Calculated properties

tin ditelluride (SnTe<sub>2</sub>) (space group P-3m1) / r²SCAN+rVV10 / layer spacing in the crystal: 6.51 Å / shortest contact between layers: 3.86 Å
CsBaCo2Br8 (space group P-1) / hybrid DFT (HSE06) / theoretical least direct gap: 1.15 eV